We ran r2SCAN on Sr3Pd2Au3 (space group Cmcm, #63) and found that its ratio of the second-greatest to the greatest of the three principal plasma energies is 0.81, its share of sunlight that a flat surface absorbs is 49 %, its transmittance of daylight through a film 10 nm thick is 42 %, its plasmonic quality −ε1/ε2 at 633 nm is 0.21, its reflectance at 633 nm is 48 % and its contrast of the reflectance between polarisations at 633 nm is 13 points.
We ran r2SCAN on Cr3AlC2 (space group P6_3/mmc, #194) and found that its ratio of the second-greatest to the greatest of the three principal plasma energies is 1, its share of sunlight that a flat surface absorbs is 47 %, its transmittance of daylight through a film 10 nm thick is 30 %, its plasmonic quality −ε1/ε2 at 633 nm is 0.00, its reflectance at 633 nm is 47 % and its contrast of the reflectance between polarisations at 633 nm is 0 points.
We ran r2SCAN+rVV10 on ScMg2Sn (space group I4/mmm, #139) and found that its ratio of the second-greatest to the greatest of the three principal plasma energies is 0.85, its share of sunlight that a flat surface absorbs is 36 %, its transmittance of daylight through a film 200 nm thick is 0.00 %, its plasmonic quality −ε1/ε2 at 555 nm is 0.11, its reflectance at 555 nm is 50 % and its contrast of the reflectance between polarisations at 555 nm is 5 points.
When CaZr4P5 (space group R-3m, #166) is calculated with r2SCAN, the ratio of the second-greatest to the greatest of the three principal plasma energies is 1, the share of sunlight that a flat surface absorbs is 49 %, the transmittance of daylight through a film 200 nm thick is 0.00 %, the plasmonic quality −ε1/ε2 at 555 nm is 0.00, the reflectance at 555 nm is 34 % and the contrast of the reflectance between polarisations at 555 nm is 2 points.
We ran r2SCAN on ErZn2 (space group Imma, #74) and found that its ratio of the second-greatest to the greatest of the three principal plasma energies is 0.83, its share of sunlight that a flat surface absorbs is 37 %, its transmittance of daylight through a film 200 nm thick is 0.00 %, its plasmonic quality −ε1/ε2 at 555 nm is 0.53, its reflectance at 555 nm is 55 % and its contrast of the reflectance between polarisations at 555 nm is 21 points.